First-principles data

## tetragonal SiC3 (P-4m2)
DFT-PBEsol results
unit cell volume: 32.29 Å³
number of atoms in the cell: 4

## rhombohedral strontium iodide (R-3m)
rVV10 results
volume of the conventional unit cell (hexagonal axes, Z = 3): 405.8 Å³

## triclinic InGa3S4Te2 (P1)
DFT-HSE06 results
unit cell volume: 274.6 Å³
number of formula units Z: 1

## orthorhombic Ba2CuH6 (Cmce)
DFT-PBEsol results
conventional cell volume (36 atoms): 472.5 Å³

## tetragonal LiCuGa2Se4 (I-4)
rev-vdW-DF2 results
volume of the conventional unit cell (Z = 2): 370.1 Å³

## monoclinic Na7Fe2O2Cl9 (C2/m)
r²SCAN+U results
conventional cell volume (40 atoms): 884.0 Å³

## tetragonal Rb2AuBr (P4/mmm)
DFT-r2SCAN results
unit cell volume (Z = 1): 140.0 Å³

## chalcopyrite ZnGeSb2
r²SCAN+rVV10 results
cell volume V: 448.8 Å³
number of atoms in the cell: 16

## Ti2VRh5 (Pbam)
DFT-r2SCAN results
volume of the conventional unit cell (16 atoms): 225.3 Å³

## orthorhombic BaAg8 (Imm2)
DFT-r2SCAN results
unit cell volume: 406.4 Å³
number of formula units Z: 2

## Cu2NiWS5 (I-42m)
r²SCAN+rVV10 results
unit-cell volume: 1439 Å³
number of formula units Z: 8

## orthorhombic CuCrSnS4 (Imma)
DFT-r2SCAN results
volume of the unit cell (Z = 4): 528.6 Å³

## tetragonal Hf3TcIn2 (P4/mmm)
DFT-r2SCAN results
unit cell volume: 121.7 Å³
number of atoms in the cell: 6

## tetragonal Fe3Pt2Ni (P4/mmm)
DFT-r2SCAN results
volume of the conventional unit cell (Z = 1): 78.36 Å³
volume per atom: 13.06 Å³

## rhombohedral InAl3PSb3 (R3m)
DFT (LDA) results
unit cell volume (hexagonal axes, 24 atoms): 664.3 Å³

## hexagonal Ti2Co3Si (P6_3/mmc)
DFT-r2SCAN results
cell volume: 144.7 Å³
number of atoms in the cell: 12
volume per atom: 12.06 Å³

## orthorhombic MgSiN2 (Pna21)
DFT-PBE results
conventional cell volume: 173.7 Å³
number of formula units Z: 4

## Al2PAs (P3m1)
DFT-PBE results
volume of the unit cell: 88.85 Å³
number of formula units Z: 1
volume per atom: 22.21 Å³

## monoclinic tin dioxide (Cc)
MACE-MPA-0 (machine-learned potential) results
unit cell volume (24 atoms): 553.2 Å³

## GaBAs2 (P-4m2)
DFT (LDA) results
volume of the unit cell (4 atoms): 70.05 Å³
volume per atom: 17.51 Å³

## rhombohedral Ta7Co6 (R-3m)
DFT-PBEsol results
unit cell volume (hexagonal axes): 542.7 Å³
number of formula units Z: 3

## Hf3Ti (Imm2)
PET-OMat-S (machine-learned potential) results
unit-cell volume: 170.1 Å³
number of formula units Z: 2

## Bi4Sb3Br21 (R-3)
r²SCAN+rVV10 results
cell volume (hexagonal axes, Z = 6): 5814 Å³

## orthorhombic In2Ga4AlSb7 (Imm2)
r²SCAN+rVV10 results
unit cell volume (Z = 2): 847.2 Å³